Simulation summary

Crystal; Symmetry; System; Method; Remark; Result
Gd4O12Zr3(1-20) slab; P-1; O termination above O and 2 O, from the bulk band edges; hybrid DFT (HSE06); -; surface ionization potential (IP) 7.09 eV
Ga3NAs2; I-4m2; -; hybrid DFT (HSE06); -; calculated energy band gap 0.27 eV
Ag2O4P(001) slab; Fddd; d_slab = 5.9 Å; hybrid DFT (HSE06); doubtful: it includes the strain energy of another functional's geometry; surface energy per unit area 0.58 J/m²
H6Li2Pt; Fm-3m; H interstitial; r2SCAN with HSE06 band edges; -; "(+1/0) charge transition level above the VBM 2.58 eV; (+1/0) charge transition level below the CBM 1.32 eV"
AgAuNi6Zn4; I4/mmm; -; DFT-PBEsol; -; "N(E) within ~0.4 eV of E_F 0.566 states/eV per atom; Hill shear modulus 58.35 GPa; aggregate Young's modulus Y (VRH) 157.6 GPa; elastic tensor component C11 272.5 GPa; elastic tensor component C12 90.22 GPa; elastic tensor component C13 166.7 GPa"
ordered BiOCl0.5Br0.5; -; atomically thin sheet, biaxial strain ε_∥ = +1%; DFT (LDA); -; "E_strained − E_unstrained 2.053 meV per atom; average in-plane stress (tensile positive) 1.289 N/m"
SnGe2O6; C2/c; -; DFT (r2SCAN); -; "energy above the convex hull 78 meV per atom; atomization energy per atom 4.88 eV atom⁻¹; crystallographic density D_x 5.00 g cm⁻³; E_form (SOC) -1.754 eV atom⁻¹"
trigonal ZrSe2(0001) on top of cubic Tl2PtCl6(111); -; -; r2SCAN+rVV10 with HSE06 band edges; -; "valence band lineup (film measured from the substrate) 1.18 eV; conduction band lineup (film measured from the substrate) -0.532 eV"